DFT results

We ran DFT (r2SCAN) on LaCoZnGa2 [I-4m2] and found that its lowest ω_opt(Γ) (< 0 if imaginary) is 84.38 cm-1. When monoclinic ordered PbSn₀.₅Ge₀.₅Te₂ [Cm] (temperature: 300) is calculated with Boltzmann equation in r²SCAN, the isotropic average of the lattice thermal conductivity tensor at 300 K (Boltzmann transport, r2SCAN meta-GGA) is 0.70 W m-1 K-1, the κ_lat along the lowest-conductivity axis (T = 300 K, BTE, r²SCAN) is 0.50 W m-1 K-1, the ratio of κL in the most conductive direction to that in the least conductive at 300 K (Boltzmann transport, r²SCAN) is 1.73, the average relative linewidth ⟨Γ/ω⟩ at 300 K from the r2SCAN phonon Boltzmann equation is 5.26 % and the off-diagonal fraction κOD/κL at 300 K (BTE, r2SCAN) is 27.14 %.